Be2 Cu1 Ga1 Te4 (No. 121); r2SCAN; isotropic average of the static dielectric tensor: 10.2; mean polar phonon frequency: 37 meV; average phonon energy ⟨ħω⟩: 25 meV